Simulation summary

Compound; Space group; Theory; Exciton Bohr radius (Wannier-Mott model) [angstrom]; Exciton binding energy in the hydrogenic Wannier model [eV]
LiZn4AsSe3; P63mc; the Wannier-Mott model (on r2SCAN's masses and permittivity); 42.3; 0.023
Ca5Sb3H; I4/mcm, tetragonal; the Wannier-Mott model (on r2SCAN's masses and permittivity); 15.2; 0.049
CuMo3Te3I; P-1, triclinic; the Wannier-Mott model (on r2SCAN's masses and permittivity); 15.8; 0.032